Simulation summary

RhRuNbO$_{6}$ (space group P$\bar{3}$1c) by r²SCAN -> niobium electric field gradient (V$_{zz}$) -2.61 ×10²¹ V/m², Nb-site field-gradient asymmetry parameter 0.00, Nb quadrupolar coupling magnitude 20.2 MHz, highest ν$_{NQR}$(Nb) 3.37 MHz, oxygen electric field gradient (V$_{zz}$) 8.77 ×10²¹ V/m², O-site field-gradient asymmetry parameter 0.75